| Compound | Symmetry | System | Theory | Result |
|---|---|---|---|---|
| monoclinic K4Au8Ga | C2/m | - | r²SCAN | per-atom electron population of the occupied K(3p) states 6.0; K 3p-band center vs. EF (occupied states) -15.06 eV; per-atom electron population of the occupied Au(5d) states 9.8; Au 5d-band center vs. EF (occupied states) -4.30 eV; per-atom electron population of the occupied Ga(4s) states 1.4; Ga 4s-band center vs. EF (occupied states) -6.81 eV |
| rhombohedral AuScS2 | R-3m | - | r²SCAN | highest phonon frequency ω_max 429 cm^-1; maximum longitudinal phonon frequency at the Gamma point 424 cm^-1; mean phonon frequency 202 cm^-1; Debye temperature from the first moment of the phonon density of states 387 K; largest phonon band gap 27 cm^-1; zero-point energy 37.5 meV per atom |
| monoclinic zinc phosphorus trisulfide (Zn2P2S6) | C2/m | Zn vacancy (V(Zn)), optimal growth conditions for forming the defect | r2SCAN+rVV10 with HSE06 band edges | energy of formation for net charge 0 with the electron chemical potential at the VBM 2.11 eV; energy of formation for net charge -2 with the electron chemical potential at the VBM 2.99 eV |
| P4/nmm Ba2OTe(001) on Fm-3m CaO(100) | - | - | r2SCAN+rVV10 | separation work 0.388 J m-2; shortest interatomic distance across the interface 2.93 angstrom; interfacial dipole 0.175 eV |
| tetragonal FrPbCl3 | P4/mbm | - | r2SCAN+rVV10 shifted to the HSE06 gap | ordinary refractive index at 589 nm 2.01; index of refraction for c-polarized light (589 nm) 2.05 |
| trigonal TaMo3Fe8 | P3m1 | - | r²SCAN | net spin moment 1.7 μ_B/atom |
| triclinic C9H15N5O3 | P-1 | - | r2SCAN+rVV10 | K/G 2.41; compressional wave velocity 4.19 km s⁻¹; shear wave velocity 2.17 km s⁻¹; average sound speed v_avg 2.42 km s⁻¹; Debye characteristic temperature 362 K; κph,min 1.2 W/m-K |
| rhombohedral NiCr2GeO6 | R3 | - | r2SCAN+U | mean atomic volume 10 A^3/atom |